Crystal  Space group  Case  Functional  Remark  Result
SnI3  C2/m  -  rVV10  -  frequency of the lowest Γ-point optical mode (negative values denote imaginary frequencies) 18.64 cm-1
Ba4Si3Br2(10-1) surface  P2_1/c  Ba termination above Ba and Br, from the bulk band edges  HSE06  -  surface EA 1.3 eV
ZnMg5  Cm  -  r2SCAN  -  plasma frequency ω_p 6.78 eV; RMS Fermi velocity 10.5 ×10⁵ m/s; ρ·λ 11.8 ×10⁻¹⁶ Ω m²; lowest free-carrier plasma energy 6.54 eV; ω_p,max 7.14 eV; ρλ along the most favorable axis 11.0 ×10⁻¹⁶ Ω m²
MgCdTe2  Pmc21  Co on Mg's site  r²SCAN+rVV10 with HSE06 band edges  -  no-phonon line energy for hole trapping by the defect in charge state -1 1.88 eV; lattice relaxation energy for hole capture by the -1 charge state 0.19 eV; mean phonon energy E_ph for capture of a hole by the -1 charge state 18 meV; lower bound on the HR factor for hole capture at charge -1 10.7; classical hole capture barrier (q = -1) 3.81 eV; PL peak position for radiative hole capture by the -1 charge state 1.69 eV
CeNCl  R-3m  -  r²SCAN+rVV10  -  electric field gradient V_zz at Ce 1.85 ×10²¹ V/m²; Ce quadrupolar asymmetry parameter η_Q 0.00; electric field gradient V_zz at N -0.50 ×10²¹ V/m²; N quadrupolar asymmetry parameter η_Q 0.00; abs(C_Q) for N 0.245 MHz; highest zero-field quadrupole resonance frequency of the N nuclei 0.184 MHz
PaZn2Br8  C2/m  -  HSE06  -  theoretical band-gap energy 3.3 eV
Mo2Ti3Si2C7  R3m  biaxial ε_∥ = -2.25%, (0001) plane  PBEsol  -  frequency of the lowest Γ-point optical mode (negative values denote imaginary frequencies) -38.04 cm-1
MnEuSbF  P4/nmm  121Sb Mössbauer resonance  r2SCAN  -  Sb isomer shift relative to InSb 1.48 mm/s; nuclear quadrupole coupling constant of antimony 1.51 mm/s; electric field gradient V_zz at Sb -3.44 ×10²¹ V/m²; Sb quadrupolar asymmetry parameter η_Q 0.28
SrYGa4  I-4m2  -  r2SCAN  -  free-carrier plasma energy without interband screening 4.13 eV; smallest principal Drude plasma energy ħω_p 3.59 eV; lowest plasmon energy 13.06 eV; fraction of incident sunlight absorbed by an opaque specimen 50 %; luminous transmittance of a 10 nm thick film 32 %; width of the photon-energy range with hyperbolic dispersion 0.00 eV
SnThLi2Cl8  P-1  -  HSE06  -  theoretical smallest direct gap 4.36 eV; theoretical E_gap with SO coupling 4.19 eV; theoretical spin-orbit-corrected direct band-gap energy 4.24 eV
CuPt-type In0.5Ga0.5P  -  Cr replacing Ga, defect formation energy minimized over growth conditions  r²SCAN with HSE06 band edges  -  defect formation enthalpy with the Fermi energy at midgap 1.29 eV
Li2Sn(OH)6·2H2O  P2_1/c  -  r²SCAN+rVV10  -  average vibrational frequency of the lithium atoms 430 cm-1; average vibrational frequency of the tin atoms 194 cm-1; average vibrational frequency of the oxygen atoms 419 cm-1; average vibrational frequency of the hydrogen atoms 1682 cm-1
AuTi4SiN2  P-6m2  -  PBEsol  without LO-TO splitting  highest Γ-point phonon frequency 605 cm-1
ordered Hf0.75Zr0.25O2  C2/m  -  HSEsol  -  theoretical minimum vertical band gap 5.277 eV
NbV2Se2S4  P3m1  -  r²SCAN+rVV10  -  magnetization 0.059 T; spin polarization of the density of states at the Fermi level 8 %
PtNi4V5  P4/mmm  -  r2SCAN  -  ρλ product along the least favorable axis 11.4 ×10⁻¹⁶ Ω m²